Computed values

compound	symmetry	theory	elastic stiffness C11 [GPa]	elastic stiffness C12 [GPa]	elastic stiffness C13 [GPa]	elastic stiffness C33 [GPa]	elastic stiffness C44 [GPa]	elastic stiffness C66 [GPa]
tetragonal Ir5Ru3	I-4m2, no. 119	r²SCAN	616	238	239	612	292	293